Calculated properties

Rh4Y3Zn4 (Immm, no. 71); r²SCAN; imaginary part of the dielectric constant due to interband transitions at 3 eV 13; imaginary part of the dielectric constant due to interband transitions at 5 eV 5.1
Ac2PtZn3 (Pmm2, no. 25); r²SCAN; theoretical band gap with SOC 0.00 eV
AgPd5Sc2 (Pbam, no. 55); r²SCAN; volume per atom 15.9 A^3/atom
MgRh5 (R32, no. 155), at 3 GPa; HSE; density of electronic states g(E) within roughly 0.2 eV on either side of the Fermi level 0.906 states/eV per atom
Ge2SeTe (R3m, no. 160); r2SCAN+SOC (remark: The undoped crystal's own electrons and holes change the coefficient by 10 μV/K or more up to 10¹⁸ per cm³ at 300 K, up to 10¹⁹ at 600 K and up to 10²⁰ at 900 K, and the second set's often at heavier doping and lower temperature too. Those values, of which some even have their sign reversed, hang on the gap, and on giving electrons and holes the same relaxation time. r2SCAN usually makes a gap too narrow. HSE06 gives these bands a gap of 0.30 eV); σ/τ (undoped, 300 K) 0.17 ×10¹⁸ per Ω m s; σ/τ (undoped, 600 K) 1.9 ×10¹⁸ per Ω m s; σ/τ (undoped, 900 K) 5.3 ×10¹⁸ per Ω m s
GeN2SSc4 (P-6m2, no. 187); r²SCAN; CIELAB lightness L* 73; CIELAB a* -1; b* coordinate in CIELAB colour space 5; C*_ab 5
VPdAl2 (P4/mmm); r²SCAN; imaginary part of the dielectric constant due to interband transitions at 3 eV 13; imaginary part of the dielectric constant due to interband transitions at 5 eV 7.6
N7Zr8 (C2/m, no. 12), (100) face, terminated by half a plane of N over 4 Zr; r²SCAN; Δz of surface N (positive away from the slab center) -0.27 Å
Cl2I4Rb2Tc (C2/m, no. 12); HSE; theoretical smallest direct gap 2.00 eV
olivine-type Mg2Se4Si, Si self-interstitial (Si_i), in the growth that favours it most; r2SCAN with HSE06 band edges (remark: further charges may be stable); formation energy in the +4 charge state with the Fermi level at the valence band maximum -0.65 eV; formation energy in the +3 charge state with the Fermi level at the valence band maximum 0.14 eV; formation energy in the +2 charge state with the Fermi level at the valence band maximum 0.44 eV; formation energy in the +1 charge state with the Fermi level at the valence band maximum 1.99 eV; formation energy in the 0 charge state with the Fermi level at the valence band maximum 3.12 eV; formation energy in the -1 charge state with the Fermi level at the valence band maximum 5.48 eV
ZnPt2In (Pmm2); r²SCAN; lowest q = 0 optical phonon frequency ν_opt (minus sign if imaginary) 44.11 cm-1
AgAlBaF6 (P312, no. 149), free carriers (electrons); HSE06+SOC; thermopower at 900 K for a doping level of 1e+18 cm⁻³ -573 μV K⁻¹; thermopower at 900 K for a doping level of 1e+19 cm⁻³ -376 μV K⁻¹; thermopower at 900 K for a doping level of 1e+20 cm⁻³ -188 μV K⁻¹
NbS8V2W (Pmm2, no. 25); rVV10; lattice parameter along the a axis 3.259 Å; unit cell dimension b 12.19 Å; cell length c 5.647 Å
La2CoMnO6 (R-3); r2SCAN+U; spin splitting between the valence band edges 0.19 eV; energy of the other spin channel's band edge above the conduction band minimum 0.67 eV
Al2As3Ga (Cc, no. 9); r²SCAN (remark: signs depend on the cell's orientation); piezoelectric constant d31 -0.6 pC/N; piezoelectric constant d32 -0.6 pC/N; piezoelectric constant d33 1.2 pC/N; piezoelectric constant d35 0.0 pC/N
BaGa6Ni4 (P-6m2, no. 187), neutral Ga vacancy (VGa) (12-fold site), 33-atom cell; HSE; density of electronic states g(E) within roughly 0.4 eV on either side of the Fermi level 0.348 states/eV per atom